Computed values

- silver zinc indium telluride AgZn$_{2}$InTe$_{4}$ [No. 121]: r2SCAN + SOC (remark: The undoped crystal's own electrons and holes change the coefficient by 10 μV/K or more up to 10¹⁸ per cm³ at 900 K, and the second set's often at heavier doping and lower temperature too. Those values hang on the gap, and on giving electrons and holes the same relaxation time. r2SCAN usually makes a gap too narrow. HSE06 gives these bands a gap of 1.28 eV) undoped Seebeck coefficient at 600 K -499 uV/K, undoped Seebeck coefficient at 900 K -322 uV/K
- BaTe$_{2}$ (barium ditelluride) [No. 140]: r2SCAN + SOC (remark: The undoped crystal's own electrons and holes change the coefficient by 10 μV/K or more up to 10¹⁸ per cm³ at 600 K and up to 10¹⁹ at 900 K, and the second set's often at heavier doping and lower temperature too. Those values hang on the gap, and on giving electrons and holes the same relaxation time. r2SCAN usually makes a gap too narrow. HSE06 gives these bands a gap of 1.06 eV) intrinsic a-axis thermopower at 600 K -23 uV/K, intrinsic a-axis thermopower at 900 K -20 uV/K, thermopower S (undoped, c direction, 600 K) -46 uV/K, thermopower S (undoped, c direction, 900 K) -39 uV/K
- BiRe2O6 [C2/c]: r2SCAN + SOC (remark: The undoped crystal's own electrons and holes change the coefficient by 10 μV/K or more up to 10²¹ per cm³ at 300 K, up to 10²¹ at 600 K and up to 10²¹ at 900 K, and the second set's often at heavier doping and lower temperature too. Those values, of which some even have their sign reversed, hang on the overlap, and on giving electrons and holes the same relaxation time. r2SCAN can close a real gap. HSE06 gives these bands no gap) undoped Seebeck coefficient at room temperature -11 uV/K, undoped Seebeck coefficient at 600 K -14 uV/K, undoped Seebeck coefficient at 900 K -11 uV/K
- Ag$_{3}$PTe$_{4}$ [No. 31]: HSE06 + SOC intrinsic a-axis thermopower at 600 K 96 uV/K, intrinsic a-axis thermopower at 900 K 66 uV/K, S$_{b}$ (undoped, 300 K) -510 uV/K, S$_{b}$ (undoped, 600 K) -61 uV/K, S$_{b}$ (undoped, 900 K) 66 uV/K
- ordered Sn$_{0.75}$Ge$_{0.25}$O$_{2}$ [No. 71]: r2SCAN + SOC intrinsic a-axis thermopower at 900 K -874 uV/K, S$_{b}$ (undoped, 900 K) -765 uV/K, thermopower S (undoped, c direction, 900 K) -767 uV/K
- SmCuSn intermetallic [No. 186]: r2SCAN + SOC (remark: The undoped crystal's own electrons and holes change the coefficient by 10 μV/K or more up to 10²⁰ per cm³ at 300 K, up to 10²⁰ at 600 K and up to 10²¹ at 900 K, and the second set's often at heavier doping and lower temperature too. Those values, of which some even have their sign reversed, hang on the overlap, and on giving electrons and holes the same relaxation time. r2SCAN can close a real gap. In the DFT code and without spin-orbit coupling, HSE06 gives these bands no gap) intrinsic a-axis thermopower at room temperature -16 uV/K, intrinsic a-axis thermopower at 600 K -26 uV/K, intrinsic a-axis thermopower at 900 K -30 uV/K, thermopower S (undoped, c direction, 300 K) -25 uV/K, thermopower S (undoped, c direction, 600 K) -43 uV/K, thermopower S (undoped, c direction, 900 K) -48 uV/K
- OSc$_{2}$Se$_{2}$ [No. 12]: HSE06 + SOC undoped Seebeck coefficient at 900 K 106 uV/K
- calcium yttrium copper telluride CaYCuTe$_{3}$ [No. 11]: r2SCAN + SOC (remark: The undoped crystal's own electrons and holes change the coefficient by 10 μV/K or more up to 10¹⁸ per cm³ at 600 K and up to 10¹⁹ at 900 K, and the second set's often at heavier doping and lower temperature too. Those values, of which some even have their sign reversed, hang on the gap, and on giving electrons and holes the same relaxation time. r2SCAN usually makes a gap too narrow. HSE06 gives these bands a gap of 0.92 eV) Seebeck coefficient along the maximum-conductivity direction at zero doping and T = 900 K -12 uV/K, thermoelectric power of the undoped crystal along its second-best conducting axis at room temperature -701 uV/K, thermoelectric power of the undoped crystal along its second-best conducting axis at 600 K -452 uV/K, thermoelectric power of the undoped crystal along its second-best conducting axis at 900 K -346 uV/K
- BaAu2GeTe4 [No. 23]: r2SCAN + SOC (remark: The undoped crystal's own electrons and holes change the coefficient by 10 μV/K or more up to 10¹⁹ per cm³ at 300 K, up to 10²⁰ at 600 K and up to 10²⁰ at 900 K, and the second set's often at heavier doping and lower temperature too. Those values hang on the overlap, and on giving electrons and holes the same relaxation time. r2SCAN can close a real gap. HSE06 gives these bands a gap of 0.11 eV) thermopower S (undoped, c direction, 300 K) -16 uV/K, thermopower S (undoped, c direction, 600 K) -11 uV/K, thermopower S (undoped, c direction, 900 K) -12 uV/K
- CaBi3O6 [R-3]: r2SCAN + SOC (remark: The undoped crystal's own electrons and holes change the coefficient by 10 μV/K or more up to 10²¹ per cm³ at 300 K, up to 10²¹ at 600 K and up to 10²¹ at 900 K, and the second set's often at heavier doping and lower temperature too. Those values hang on the overlap, and on giving electrons and holes the same relaxation time. r2SCAN can close a real gap. HSE06 gives these bands no gap) undoped Seebeck coefficient at room temperature 10 uV/K, undoped Seebeck coefficient at 600 K 16 uV/K, undoped Seebeck coefficient at 900 K 20 uV/K
- calcium silver silicide Ca$_{2}$AgSi$_{3}$ [No. 69]: HSE06 + SOC intrinsic a-axis thermopower at room temperature -2 uV/K, intrinsic a-axis thermopower at 600 K -6 uV/K, intrinsic a-axis thermopower at 900 K -12 uV/K, S$_{b}$ (undoped, 300 K) 6 uV/K, S$_{b}$ (undoped, 600 K) 11 uV/K, S$_{b}$ (undoped, 900 K) 16 uV/K
- lanthanum magnesium arsenide LaMg$_{3}$As$_{3}$ [No. 194]: r2SCAN + SOC (remark: The undoped crystal's own electrons and holes change the coefficient by 10 μV/K or more up to 10¹⁸ per cm³ at 900 K, and the second set's often at heavier doping and lower temperature too. Those values hang on the gap, and on giving electrons and holes the same relaxation time. r2SCAN usually makes a gap too narrow. HSE06 gives these bands a gap of 1.20 eV) intrinsic a-axis thermopower at 600 K -571 uV/K, intrinsic a-axis thermopower at 900 K -424 uV/K
- CaTiS3 [Pnma]: HSE06 + SOC intrinsic a-axis thermopower at 600 K -173 uV/K, intrinsic a-axis thermopower at 900 K -170 uV/K, S$_{b}$ (undoped, 600 K) -34 uV/K, S$_{b}$ (undoped, 900 K) -91 uV/K, thermopower S (undoped, c direction, 600 K) 23 uV/K, thermopower S (undoped, c direction, 900 K) -23 uV/K
- calcium iridium boride CaIr$_{2}$B$_{2}$ [No. 70]: r2SCAN + SOC (remark: The undoped crystal's own electrons and holes change the coefficient by 10 μV/K or more up to 10²¹ per cm³ at 300 K, up to 10²¹ at 600 K and up to 10²¹ at 900 K, and the second set's often at heavier doping and lower temperature too. Those values hang on the overlap, and on giving electrons and holes the same relaxation time. r2SCAN can close a real gap. HSE06 gives these bands no gap) thermopower S (undoped, c direction, 300 K) 37 uV/K, thermopower S (undoped, c direction, 600 K) 70 uV/K, thermopower S (undoped, c direction, 900 K) 88 uV/K
- CuGeSe$_{7}$Y$_{3}$ [No. 173]: HSE06 + SOC undoped Seebeck coefficient at 900 K -440 uV/K
- ordered RuSb$_{0.5}$As$_{1.5}$ [No. 6]: r2SCAN + SOC (remark: The undoped crystal's own electrons and holes change the coefficient by 10 μV/K or more up to 10¹⁹ per cm³ at 600 K and up to 10²⁰ at 900 K, and the second set's often at heavier doping and lower temperature too. Those values hang on the gap, and on giving electrons and holes the same relaxation time. r2SCAN usually makes a gap too narrow. HSE06 gives these bands a gap of 0.64 eV) undoped Seebeck coefficient along the third-best conducting direction at room temperature 306 uV/K, undoped Seebeck coefficient along the third-best conducting direction at 600 K 172 uV/K, undoped Seebeck coefficient along the third-best conducting direction at 900 K 119 uV/K
- ErAgGe [P-62m]: HSE undoped Seebeck coefficient at room temperature -19 uV/K, undoped Seebeck coefficient at 600 K -18 uV/K, undoped Seebeck coefficient at 900 K -12 uV/K
- AlSeSi [No. 166]: r2SCAN + SOC intrinsic a-axis thermopower at 900 K -341 uV/K, thermopower S (undoped, c direction, 900 K) 357 uV/K
- AsOSe$_{2}$Y [No. 129]: r2SCAN + SOC (remark: The undoped crystal's own electrons and holes change the coefficient by 10 μV/K or more up to 10¹⁸ per cm³ at 300 K, up to 10¹⁹ at 600 K and up to 10²⁰ at 900 K, and the second set's often at heavier doping and lower temperature too. Those values, of which some even have their sign reversed, hang on the gap, and on giving electrons and holes the same relaxation time. r2SCAN usually makes a gap too narrow) undoped Seebeck coefficient at 900 K -58 uV/K
- calcium copper oxide CaCu$_{2}$O$_{4}$ [No. 88]: r2SCAN + SOC (remark: The undoped crystal's own electrons and holes change the coefficient by 10 μV/K or more up to 10¹⁸ per cm³ at 600 K and up to 10¹⁹ at 900 K, and the second set's often at heavier doping and lower temperature too. Those values, of which some even have their sign reversed, hang on the gap, and on giving electrons and holes the same relaxation time. r2SCAN usually makes a gap too narrow; The holes are so heavy that they may hop rather than move in bands, which the calculation assumes) undoped Seebeck coefficient at 600 K -452 uV/K, undoped Seebeck coefficient at 900 K -335 uV/K
- Hf2Pd2InBi [I-42d]: HSE06 + SOC intrinsic a-axis thermopower at room temperature -245 uV/K, intrinsic a-axis thermopower at 600 K -93 uV/K, intrinsic a-axis thermopower at 900 K -63 uV/K, thermopower S (undoped, c direction, 300 K) -56 uV/K, thermopower S (undoped, c direction, 600 K) -74 uV/K, thermopower S (undoped, c direction, 900 K) -52 uV/K
- Sb$_{4}$Se$_{3}$ [No. 166]: r2SCAN + SOC (remark: The undoped crystal's own electrons and holes change the coefficient by 10 μV/K or more up to 10²⁰ per cm³ at 300 K, up to 10²⁰ at 600 K and up to 10²⁰ at 900 K, and the second set's often at heavier doping and lower temperature too. Those values, of which some even have their sign reversed, hang on the overlap, and on giving electrons and holes the same relaxation time. r2SCAN can close a real gap. HSE06 gives these bands no gap) intrinsic a-axis thermopower at room temperature 37 uV/K, intrinsic a-axis thermopower at 600 K 31 uV/K
- cubic antiperovskite NPSr$_{3}$: HSE06 + SOC undoped Seebeck coefficient at 600 K -190 uV/K, undoped Seebeck coefficient at 900 K -146 uV/K
- CuAu-type In$_{0.5}$Ga$_{0.5}$As: r2SCAN + SOC (remark: The undoped crystal's own electrons and holes change the coefficient by 10 μV/K or more up to 10¹⁸ per cm³ at 600 K and up to 10¹⁹ at 900 K, and the second set's often at heavier doping and lower temperature too. Those values, of which some even have their sign reversed, hang on the gap, and on giving electrons and holes the same relaxation time. r2SCAN usually makes a gap too narrow. HSE06 gives these bands a gap of 0.59 eV) undoped Seebeck coefficient at room temperature -389 uV/K, undoped Seebeck coefficient at 600 K -198 uV/K, undoped Seebeck coefficient at 900 K -135 uV/K
- strontium aluminum arsenide Sr$_{3}$AlAs$_{3}$ [No. 64]: HSE06 + SOC undoped Seebeck coefficient at 900 K -411 uV/K
- Sn3GeO5 [P21]: r2SCAN + SOC undoped Seebeck coefficient at 900 K -59 uV/K
- barium indium telluride BaIn$_{2}$Te$_{4}$ [No. 66]: r2SCAN + SOC (remark: The undoped crystal's own electrons and holes change the coefficient by 10 μV/K or more up to 10¹⁸ per cm³ at 900 K, and the second set's often at heavier doping and lower temperature too. Those values hang on the gap, and on giving electrons and holes the same relaxation time. r2SCAN usually makes a gap too narrow. HSE06 gives these bands a gap of 1.40 eV) undoped Seebeck coefficient at 600 K -499 uV/K, undoped Seebeck coefficient at 900 K -337 uV/K
- AsCa$_{4}$OSb [No. 107]: HSE06 + SOC intrinsic a-axis thermopower at 900 K -264 uV/K, thermopower S (undoped, c direction, 900 K) -93 uV/K
- As$_{4}$Ni$_{2}$Pd$_{2}$Ti$_{2}$Zr [No. 6]: r2SCAN + SOC (remark: The undoped crystal's own electrons and holes change the coefficient by 10 μV/K or more up to 10²⁰ per cm³ at 300 K, up to 10²¹ at 600 K and up to 10²¹ at 900 K, and the second set's often at heavier doping and lower temperature too. Those values, of which some even have their sign reversed, hang on the overlap, and on giving electrons and holes the same relaxation time. r2SCAN can close a real gap. HSE06 gives these bands no gap) undoped Seebeck coefficient along the third-best conducting direction at room temperature -4 uV/K, undoped Seebeck coefficient along the third-best conducting direction at 600 K -42 uV/K, undoped Seebeck coefficient along the third-best conducting direction at 900 K -67 uV/K
- ScInSe3 [Cmc21]: HSE06 + SOC undoped Seebeck coefficient at 600 K -232 uV/K, undoped Seebeck coefficient at 900 K -231 uV/K
- Bi$_{2}$S$_{2}$Se [No. 71]: r2SCAN + SOC (remark: The undoped crystal's own electrons and holes change the coefficient by 10 μV/K or more up to 10¹⁹ per cm³ at 600 K and up to 10²⁰ at 900 K, and the second set's often at heavier doping and lower temperature too. Those values, of which some even have their sign reversed, hang on the gap, and on giving electrons and holes the same relaxation time. r2SCAN usually makes a gap too narrow. HSE06 gives these bands a gap of 0.41 eV) intrinsic a-axis thermopower at room temperature -265 uV/K, intrinsic a-axis thermopower at 600 K -264 uV/K, intrinsic a-axis thermopower at 900 K -217 uV/K, S$_{b}$ (undoped, 300 K) 86 uV/K, S$_{b}$ (undoped, 600 K) 74 uV/K, S$_{b}$ (undoped, 900 K) 41 uV/K
- scandium carbide Sc$_{4}$C$_{3}$ [No. 220]: HSE06 + SOC undoped Seebeck coefficient at 600 K 424 uV/K, undoped Seebeck coefficient at 900 K 401 uV/K